{"compound": "Ta2Te3", "space_group": "P21/m", "method": "r2SCAN+rVV10", "imaginary part of the dielectric constant due to interband transitions at 3 eV": 11, "imaginary part of the dielectric constant due to interband transitions at 5 eV": 12}
{"compound": "CsTiCl3", "space_group": "C2/m", "method": "r2SCAN+U+rVV10", "vib. free energy (50 K) [meV atom⁻¹]": 26, "vib. free energy (100 K) [meV atom⁻¹]": 21, "vib. free energy (200 K) [meV atom⁻¹]": -3, "vib. free energy (298 K) [meV atom⁻¹]": -39, "vib. free energy (600 K) [meV atom⁻¹]": -189, "vib. free energy (1000 K) [meV atom⁻¹]": -449}
{"compound": "hexagonal ReCeH9", "space_group": "P63/mmc", "method": "r2SCAN meta-GGA", "abs. cross section per particle volume (small sphere in water, 400–700 nm) [μm²/μm³]": 4.1, "abs. cross section per particle volume (small sphere in water, 700–1350 nm) [μm²/μm³]": 10}
{"compound": "NaLi3SiO4", "space_group": "I41/a", "system": "Al on Si's site, in the growth that favours it most", "method": "r2SCAN with HSE06 band edges", "remark": "further charges may be stable", "formation energy (charge +1, Fermi level at VBM) [eV]": 1.63, "formation energy (charge -1, Fermi level at VBM) [eV]": 3.07}